Computed values

PBEsol+DMFT run on CaNi2Sb2 [I4/mmm], in the SrNi2Sb2 lattice finished: Sommerfeld coefficient γ = 6.490 mJ/(mol K²)
harmonic phonons in HSE06 (as a correction to r2SCAN's) run on Cs2Mg3W4O16 [I-42d], element: Mg (remark: relaxed again to an a axis 8% longer than its try's) finished: HSE06 ratio of the top to the bottom of the first phonon gap (1 if gapless) = 1.27, zero-point vibrational energy calculated with HSE06 = 67.8 meV/atom, S_vib (298 K, HSE06) = 720 J/(mol K), heat capacity at 298 K in the harmonic approximation (HSE06) = 468 J/(mol K), Mg phonon band center from HSE06 = 364 cm⁻¹, HSE06-calculated mean force constant of the magnesium sublattice = 215 N/m
r²SCAN run on Ni3Cu7 [C2/m] finished: distance to the convex hull = 38 meV/atom, E_coh per atom = 4.08 eV/atom, electronic density of states at the Fermi level N(E_F) = 0.51 per eV per atom, band-structure Sommerfeld coefficient γ_band = 12.1 mJ/(mol K²), ρ = 9.31 g/cm3
r²SCAN run on MoRhPd2 [R3m] finished: distance to the convex hull = 86 meV/atom, E_coh per atom = 4.88 eV/atom, electronic density of states at the Fermi level N(E_F) = 0.88 per eV per atom, band-structure Sommerfeld coefficient γ_band = 8.32 mJ/(mol K²), ρ = 11.6 g/cm3
r²SCAN run on α-pentatantalum trisilicide (Ta5Si3) finished: phonon entropy at 50 K = 16.0 J/(mol K), phonon entropy at 100 K = 65.6 J/(mol K), phonon entropy at 200 K = 155.2 J/(mol K), phonon entropy at 298 K = 221.6 J/(mol K), phonon entropy at 600 K = 352.0 J/(mol K), phonon entropy at 1000 K = 452.0 J/(mol K) [lab value: standard entropy = 280.9 J/(mol K) (298 K)]
GGA-PBEsol run on WGe2 (tungsten digermanide) [I4/mmm] finished: lowest ω_opt(Γ) (< 0 if imaginary) = 171.1 cm⁻¹, directionally averaged linear coefficient of thermal expansion (CTE) at 300 K = 8.682 10⁻⁶/K, linear thermal expansivity normal to the c-axis at 300 K = 7.705 10⁻⁶/K, linear expansion coefficient α_∥c at 300 K = 10.63 10⁻⁶/K, macroscopic Grüneisen parameter at 300 K = 1.902, isobaric heat capacity C_p at T = 300 K = 71.94 J/(mol K)
r²SCAN run on Y5NiRu4 [P4/mmm] finished: distance to the convex hull = 18 meV/atom, E_coh per atom = 5.36 eV/atom, electronic density of states at the Fermi level N(E_F) = 0.47 per eV per atom, band-structure Sommerfeld coefficient γ_band = 11.0 mJ/(mol K²), ρ = 7.75 g/cm3
r²SCAN run on RhPd8 [I4/mmm] finished: distance to the convex hull = 24 meV/atom, E_coh per atom = 4.23 eV/atom, electronic density of states at the Fermi level N(E_F) = 1.22 per eV per atom, band-structure Sommerfeld coefficient γ_band = 25.92 mJ/(mol K²), ρ = 11.82 g/cm3